At the DFT-r2SCAN level, Sc2Pd3Zn2 (C2/m, #12) shows an electrons per atom (filled shells, Sc 3d) of 1.8, a band centre from the Fermi level (filled shells, Sc 3d) of -2.44 eV, an electrons per atom (filled shells, Pd 4d) of 9.4, a band centre from the Fermi level (filled shells, Pd 4d) of -3.54 eV, an electrons per atom (filled shells, Zn 3d) of 10 and a band centre from the Fermi level (filled shells, Zn 3d) of -7.42 eV. At the r²SCAN+U level, BaSr4Mo5O15 (P4/mmm, #123) shows a nearest neighbours (Mo–O) of 1.89 Å, a nearest neighbours (Sr–O) of 2.75 Å and a nearest neighbours (Ba–O) of 2.87 Å.